Sc3Cu3SeS5 in P31m, No. 157 | MACE-MPA-0 (machine-learned potential) | conventional cell volume 226.9 Å³ | number of formula units Z 1 | volume per atom 18.91 Å³
MgCu2S2 in R-3m, No. 166 | DFT-HSE06 | volume of the unit cell (hexagonal axes, Z = 3) 239.6 Å³
LaLuSe3 in Pnma, No. 62 | r2SCAN+rVV10 | conventional cell volume 519.6 Å³ | number of atoms in the cell 20 | volume per atom 25.98 Å³
Mg4TaNbN6 in C2, No. 5 | PET-OMAD-S (machine-learned potential) | volume of the conventional unit cell 248.3 Å³ | number of formula units Z 2 | volume per atom 10.35 Å³
Mg2ZrSnO6 in I4/m, No. 87 | DFT-PBEsol | cell volume 242.3 Å³ | number of formula units Z 2 | volume per atom 12.11 Å³
ScNiGa in P63/mmc, No. 194 | DFT-r2SCAN | volume of the conventional unit cell 93.12 Å³ | number of formula units Z 2
wurtzite BeS in P63mc, No. 186 | MACE-MPA-0+D3(BJ) (machine-learned potential) | conventional cell volume 57.07 Å³ | number of formula units Z 2
CdHgTe2 in P-4m2, No. 115 | DFT-PBEsol | cell volume V 137.7 Å³ | number of formula units Z 1 | volume per atom 34.44 Å³
PbSiO4 in F-43m, No. 216 | SevenNet-l3i5 (machine-learned potential) | cell volume 602.2 Å³ | number of atoms in the cell 24 | volume per atom 25.09 Å³
Sc4Ga3Si5 in Cm, No. 8 | DFT-PBEsol | unit cell volume (24 atoms) 401.3 Å³
Ba4CuPdO6 in C2/m, No. 12 | DFT-r2SCAN | cell volume V (24 atoms) 413.8 Å³ | volume per atom 17.24 Å³
MgRuRhSi in F-43m | DFT-PBEsol | cell volume 208.4 Å³ | number of formula units Z 4
HfGe2SiO8 in P2/m, No. 10 | SevenNet-l3i5 (machine-learned potential) | unit cell volume 119.5 Å³ | number of atoms in the cell 12
MoAl5 in P-62m | MS1 | conventional cell volume (6 atoms) 92.85 Å³
BaPtAl6 in P4/mmm, No. 123 | rSCAN | cell volume 165.6 Å³ | number of atoms in the cell 8 | volume per atom 20.70 Å³
MnFe4Ni3 in C2 | PET-OMat-S (machine-learned potential) | conventional cell volume 176.3 Å³ | number of formula units Z 2